Calculated properties

## Sn3Ti2 (Cmce, #64), Ti 2p XPS peak, reference: titanium, in space group 194
r²SCAN results
binding energy relative to the Fermi level: 453.82 eV
core-level shift: 0.02 eV
initial-state CLS: 0.07 eV
core-level shift due to final-state effects: -0.06 eV